F on C's site next to Ge on Si's site in 4H-SiC (space group P63mc) was studied in HSE06 hybrid DFT, where its net spin moment (charge +3) equals 0 μB, its net spin moment (charge +1) equals 0 μB, its net spin moment (charge 0) equals 1 μB and its net spin moment (charge -1) equals 0 μB.